* indium gallium zinc oxide [P2/m], fluorine at the oxygen position complexed with tungsten at the indium position, ordered arrangement of the alloy atoms: hybrid DFT (HSE06) (remark: shallow levels aren't counted) lowest stable charge state q_min 2 e
* h-boron nitride, boron antisite on the nitrogen site: hybrid DFT (HSE06) (remark: shallow levels aren't counted) lowest stable charge state q_min -2 e
* beta-gallia, sulfur at the oxygen position complexed with silicon at the gallium position: hybrid DFT (HSE06) (remark: shallow levels aren't counted) lowest stable charge state q_min 1 e
* bixbyite In2O3 [Ia-3], Mg on In's site next to Si on In's site: hybrid DFT (HSE06) (remark: shallow levels aren't counted) lowest stable charge state q_min 0 e
* gallium mononitride, zinc at the gallium position complexed with interstitial gallium: hybrid DFT (HSE06) (remark: Zn_Ga–Ga_i(0) has rearranged away from the named sites; shallow levels aren't counted) lowest stable charge state q_min 0 e
* elemental silicon, substitutional arsenic dopant complexed with nickel in an interstitial position: hybrid DFT (HSE06) (remark: As_Si–Ni_i(0) is lower with its parts further apart; shallow levels aren't counted) lowest stable charge state q_min 0 e
* baddeleyite-type hafnium dioxide, silicon at the hafnium position complexed with titanium at the hafnium position: hybrid DFT (HSE06) (remark: Si_Hf–Ti_Hf(-4) may not be converged; shallow levels aren't counted) lowest stable charge state q_min -4 e
* aluminium nitride, carbon at the nitrogen position complexed with yttrium at the aluminum position: hybrid DFT (HSE06) (remark: shallow levels aren't counted) lowest stable charge state q_min -1 e